First-principles data

CaAlGa<sub>3</sub>O<sub>7</sub> in No. 1
functional: PBEsol
cell volume V (24 atoms): 317.8 Å³

LaZn<sub>3</sub> in No. 59
functional: r²SCAN
cell volume V (Z = 2): 166.2 Å³

BaPdCdGa in No. 160
functional: r²SCAN
cell volume V (hexagonal axes, Z = 3): 318.2 Å³

NaCl-type ZnS
functional: PET-MAD-S 1.6 (machine-learned potential)
cell volume V (Z = 4): 129.6 Å³

Ca3Ag3AsP2 in P-6
functional: PET-MAD-S 1.6 (machine-learned potential)
cell volume V: 183.6 Å³
number of atoms in the cell: 9
volume per atom: 20.41 Å³

InTe in No. 160
functional: PBE+D3(BJ)
cell volume V (hexagonal axes, 12 atoms): 422.0 Å³

MoNi<sub>2</sub>Si<sub>3</sub> in No. 160
functional: PBEsol
cell volume V (hexagonal axes): 243.5 Å³
number of formula units Z: 3

Hf<sub>3</sub>FeIr<sub>2</sub> in No. 123
functional: PET-OMat-S (machine-learned potential)
cell volume V (6 atoms): 102.2 Å³